DFT results

Formula & Symmetry & Theory & Remark & M_tot [μB per formula unit] \\
\hline
Ba₂TiTaO₆ & Fm3̄m & r²SCAN & the magnetic order is undecided & 0.00 \\
ScAl3O6 & R32 & r²SCAN & - & 0.00 \\